B2 RhAl in Pm-3m by GGA-PBE (remark: doubtful) → near-Fermi-level density of states (DOS, window half-width ≈ 0.4 eV) 0.287 states/eV per atom
CrB-type ScSi by RPBE → formation energy per atom -0.83 eV atom⁻¹
C15 LaPt<sub>2</sub> in Fd-3m by r2SCAN meta-GGA → ρ(300 K) 27.1 μΩ-cm
Tl<sub>2</sub>CrO<sub>4</sub> in P-3m1 by GGA-PBE → density ρ 6.36 g/cc, formation energy ΔE<sub>cp</sub> relative to the most competing phases 12 meV atom⁻¹, E<sub>coh</sub> 4.42 eV atom⁻¹; vs experiment: Tl2CrO4 (Pnma): density 6.91 g/cm³
NaInO<sub>2</sub> in R-3m, -0.75% uniaxial strain along [0001] by PBEsol on HSE06 bands+SOC → isotropic average of the electron mobility at T = 300 K 195.2 cm² V⁻¹ s⁻¹, μ<sub>e</sub> along the stress axis at 300 K 154.6 cm² V⁻¹ s⁻¹, electron mobility μ<sub>e</sub> at 300 K averaged over directions normal to the stress axis 215.5 cm² V⁻¹ s⁻¹
LiMgB in P6<sub>3</sub>/mmc by r2SCAN meta-GGA → K<sub>0</sub> 44 GPa
ScBeAlC<sub>2</sub> in P3m1 by r2SCAN meta-GGA → formation energy per atom -0.54 eV atom⁻¹
NbO<sub>2</sub>F in Cc by r2SCAN meta-GGA → density ρ 4.04 g/cc, E<sub>coh</sub> 6.21 eV atom⁻¹; vs experiment: NbO2F (Pm-3m): density 4 g/cm³